Simulation summary

CrB4 [Pnnm] by revTPSS → density 4.38 g/cm^3, density of states at the Fermi level 0.07 per eV per atom [experiment: density 4.25 g/cm³ (theoretical density)]
Ag4FeF8 [C2/m] by r2SCAN+U → elastic stiffness C46 4.3 GPa
Nb3Au–F-terminated diamond(110) interface by r2SCAN meta-GGA → interfacial energy -2.30 J/m2
RbPbBiBr6 [P-31c] by HSE06 hybrid DFT → theoretical lowest direct bandgap 3.87 eV, theoretical band gap including spin-orbit coupling 2.96 eV, theoretical lowest direct bandgap including spin-orbit interaction 2.98 eV
RbCuCrTe2S [P2_1/m] by r2SCAN+rVV10 → absolute local spin moment on Cr including SOC 2.79 μ_B, net μ_spin (SOC) 2.74 μB per formula unit
Ca7Mo4O19 [C2/m] by HSE06 hybrid DFT → formation energy -2.53 eV/atom
CaAl2Se2S2 [Cccm] by r2SCAN meta-GGA → G 22.2 GPa, elastic modulus 56.4 GPa, negative ratio of transverse to axial strain 0.27, density 3.16 g/cm^3, inverse volume compressibility 38.8 GPa, elastic anisotropy (universal index) 1.9
MnP-type IrSi [Pnma], +0.5% biaxial strain in the (001) plane by WC → electronic DOS in a window of about ±0.2 eV centered on the Fermi energy 0.461 states/eV per atom
Al2(NH)(NH2)N [P21], N vacancy by the study of a defect in HSE06 (on r2SCAN+rVV10's structures) → HSE06 donor charge transition level below the conduction band minimum 2.21 eV, defect acceptor ionization energy EA − EV calculated with HSE06 2.72 eV, HSE06 energy separation between the deepest anion vacancy level and the nearer band edge 2.21 eV
BaNd2CoS5 [I4/mcm] by r2SCAN meta-GGA → average frequency weighted by the Ba partial VDOS 74 cm^-1, average frequency weighted by the Nd partial VDOS 108 cm^-1, average frequency weighted by the Co partial VDOS 186 cm^-1, average frequency weighted by the S partial VDOS 214 cm^-1
Au3GeP7 [P2_1/m] by r2SCAN meta-GGA → mean atomic volume 18.6 Å3/atom
K2Dy4Cu4S9 [C2/m] by r2SCAN+rVV10 → K0 65 GPa
YAgSe2 [P2_12_12_1] by r2SCAN meta-GGA → strongest IR peak position 147 cm^-1, integrated IR intensity (strongest peak) 336 km/mol, total IR intensity 1134 km/mol, highest polar LO phonon frequency 229 cm^-1
Ba2Mg2Sb2O [P6_3/mmc] by r2SCAN+rVV10 (remark: without LO-TO splitting) → highest-frequency Γ mode without LO–TO splitting 637 cm^-1
TiZn2Si [P4/mmm], +2% biaxial strain in (001), no Poisson relaxation by DFT-LDA (remark: without LO-TO splitting) → highest-frequency Γ mode without LO–TO splitting 316 cm^-1
GaAl2As3 [Imm2], at p = 1 GPa by B3PW91 → theoretical minimum vertical band gap 2.678 eV
YFe2Ni [R-3m] by r2SCAN meta-GGA → K0 111 GPa
Sb2Si2O7 [C2/m] by HSE06 hybrid DFT → mean atomic volume 13.6 Å3/atom
Pd6In5Sn [Cmmm] by r2SCAN meta-GGA → absorptive part of the interband relative permittivity at 3 eV 8.8, absorptive part of the interband relative permittivity at 5 eV 7.5
BaCuHgF6 [C2] by r2SCAN meta-GGA → distance to the convex hull 59 meV per atom, cohesive energy 3.80 eV/atom, density 5.65 g/cm^3, E_form (SOC) -2.499 eV/atom
Zn2Si2SbAs3 [C2], (11-1) surface, terminated by SiAs over ZnAs, from the bulk band edges by r2SCAN meta-GGA → surface electron affinity 4.03 eV
Cu8Ga2Al [C2/m] by r2SCAN meta-GGA → frequency of the highest phonon mode 305 cm^-1, ⟨ωph⟩ 168 cm^-1, Debye temperature ΘD based on the mean phonon frequency ⟨ω⟩ 321 K, largest gap in the phonon spectrum 40 cm^-1, vibrational energy at 0 K 31.2 meV per atom, heat capacity per unit mass at constant volume and 298 K 0.383 J/(g K)
dititanium carbide (Ti2C) [P-3m1] by MACE-MPA-0 (machine-learned potential) → formation energy -0.67 eV/atom
C11H10CrO3 [P2_1/m] by r2SCAN+rVV10 → EFG Vzz (Cr) 3.67 ×10²¹ V/m², η of the EFG at Cr 0.10, absolute value of the nuclear quadrupole coupling constant of chromium 13.3 MHz, highest ν_NQR(Cr) 6.66 MHz